Simulation summary

Ga4PAsSb2 in Amm2 by PET-OMAD-S (machine-learned potential) -> elastic-constant Debye temperature TD 288.4 K
Au2IrMg8 in C2/m by r²SCAN (remark: metallic, and in good metals electrons carry most of the heat) -> bulk modulus divided by modulus of rigidity 2.17, compressional wave velocity 4.10 km/s, S-wave velocity VS 2.19 km/s, mean acoustic wave velocity 2.45 km/s, Debye temperature 274 K, amorphous limit of the lattice thermal conductivity 0.67 W/(m K)
BiSiF7 in P21 by r²SCAN -> E above hull 0.0 meV/atom, E_coh 4.51 eV atom⁻¹, crystallographic density Dx 5.18 g/cm³, formation enthalpy with spin-orbit coupling -2.978 eV atom⁻¹
Pd9CrSb2 in P4/mmm by r²SCAN -> G-modulus 55.5 GPa, modulus of elasticity 149 GPa, Poisson's ratio (μ) 0.35, crystallographic density Dx 11 g/cm³, bulk modulus 162 GPa, universal elastic anisotropy index 0.25
orthorhombic LaYO3(110)/orthorhombic SrZnO2(001) stack by r²SCAN+rVV10 -> W_sep 1.60 J m-2, shortest interatomic distance across the interface 2.11 Å, potential step due to the interface dipole -1.95 eV
RuK2O2Cl4 in I4/mmm by HSE06 -> calculated minimum vertical band gap 3.179 eV
DyBiBr6 in C2 by rev-vdW-DF2 -> cell volume per atom 35.0 Å^3/atom
Au3AgSc in Cm by r²SCAN -> unscreened Drude plasma energy 4.55 eV, minimum principal-axis bare plasma energy ħω_p,min 4.45 eV, lowest plasmon frequency 10.60 eV, localised surface plasmon Q factor (−ε1/ε2) for 633 nm light 0.09, absorptance averaged over the solar spectrum in the opaque limit 43 %, fraction of daylight transmitted by a 10-nm-thick film 22 %